DFT results

compound & space group & functional & result \\
\hline
LaCu$_{2}$ & P6/mmm & vdW-DF2 & unit cell volume (Z = 1) 68.85 Å³ \\
AlB2-type ZrB2 & P6/mmm & r²SCAN & unit cell volume (Z = 1) 30.87 Å³ \\
ScNiRhGa$_{4}$ & P4/mmm & r²SCAN & volume of the conventional unit cell 105.9 Å³; number of atoms in the cell 7; volume per atom 15.13 Å³ \\
Sc2Ag & I4/mmm & TPSS & cell volume V (6 atoms) 129.3 Å³; volume per atom 21.56 Å³ \\
(AsCl3)(AsOCl3) & P-1 & r2SCAN+rVV10 & cell volume V (Z = 2) 463.9 Å³ \\
Y$_{4}$AgAl$_{3}$ & P4/mmm & r²SCAN & unit cell volume 188.6 Å³; number of atoms in the cell 8 \\
simple cubic tin & - & WC & volume of the conventional unit cell 28.52 Å³; number of atoms in the cell 1 \\
AgCuSn & I4/mmm & r²SCAN & volume of the conventional unit cell 221.1 Å³; number of atoms in the cell 12 \\
PtAl$_{4}$Sn & P4/mmm & BEEF-vdW & conventional cell volume 122.2 Å³; number of formula units Z 1 \\
Li$_{2}$CdSi & P6$_{3}$/mmc & r²SCAN & unit cell volume (8 atoms) 142.4 Å³ \\
molybdenum borocarbide & Amm2 & r2SCAN+rVV10 & unit cell volume (8 atoms) 80.09 Å³; volume per atom 10.01 Å³ \\
SbAl$_{3}$BAs$_{5}$ & R3m & GGA-PBEsol & cell volume V (hexagonal axes) 674.0 Å³; number of formula units Z 3; volume per atom 22.47 Å³ \\
Zr$_{3}$SnO$_{8}$ & P2 & r²SCAN & cell volume V 147.6 Å³; number of atoms in the cell 12 \\
titanium orthosilicate & F$\bar{4}$3m & r²SCAN & unit cell volume (Z = 4) 491.9 Å³ \\
SrGeMoO$_{6}$ & P312 & PET-OMat-S (machine-learned potential) & unit cell volume (9 atoms) 124.5 Å³ \\
Ca$_{2}$MnSnO$_{6}$ & P2$_{1}$/c & r2SCAN+U & conventional cell volume (20 atoms) 227.0 Å³; volume per atom 11.35 Å³ \\
LiInSnSe$_{4}$ & I2$_{1}$2$_{1}$2$_{1}$ & HSEsol & volume of the conventional unit cell 719.3 Å³; number of formula units Z 4 \\
Y$_{3}$Pt$_{4}$Al$_{4}$ & Immm & GGA-PBE & cell volume (22 atoms) 423.1 Å³ \\
CaMgGe & P6$_{3}$mc & GGA-PBEsol & volume of the conventional unit cell 136.1 Å³; number of formula units Z 2; volume per atom 22.68 Å³ \\
Li$_{2}$InNiF$_{8}$ & Cmmm & HSE & volume of the conventional unit cell 270.4 Å³; number of formula units Z 2 \\
In$_{5}$GeS$_{4}$ & I4/m & r²SCAN & unit cell volume (20 atoms) 448.3 Å³ \\
barium zirconate & P6$_{3}$/mmc & r²SCAN & cell volume (Z = 6) 463.8 Å³ \\
β-germanium nitride & P6$_{3}$/m & PET-OMat-S+D3(BJ) (machine-learned potential) & conventional cell volume (Z = 2) 174.9 Å³ \\
InSc$_{3}$Al$_{2}$N$_{6}$ & P3m1 & PET-MAD-S 1.6 (machine-learned potential) & conventional cell volume 158.4 Å³; number of formula units Z 1 \\
β-indium monoselenide & P6$_{3}$/mmc & PBE+D3(BJ) & unit cell volume 236.3 Å³; number of atoms in the cell 8 \\
BaZn$_{2}$Si & R$\bar{3}$m & r2SCAN+rVV10 & unit cell volume (hexagonal axes) 277.5 Å³; number of formula units Z 3 \\
Li2SrTa2S7 & I4/mmm & PET-OMAD-S (machine-learned potential) & unit cell volume 473.6 Å³; number of atoms in the cell 24; volume per atom 19.73 Å³ \\
Zn$_{6}$S$_{3}$SeTe$_{2}$ & Pmm2 & Stillinger-Weber (force field) & unit-cell volume (12 atoms) 279.8 Å³; volume per atom 23.31 Å³ \\
SrFe$_{2}$P$_{2}$ & I4/mmm & r²SCAN & unit cell volume (Z = 2) 163.5 Å³; volume per atom 16.35 Å³ \\
Cs$_{2}$Ni$_{2}$CoS$_{4}$ & Fmmm & r²SCAN & cell volume (36 atoms) 884.4 Å³ \\
GdYBi$_{16}$As$_{6}$Te$_{18}$ & P1 & r2SCAN+rVV10 & conventional cell volume (Z = 1) 1397 Å³ \\
In$_{4}$Ga$_{2}$As$_{3}$Sb$_{3}$ & Amm2 & PBE+D4 & volume of the conventional unit cell (24 atoms) 584.9 Å³ \\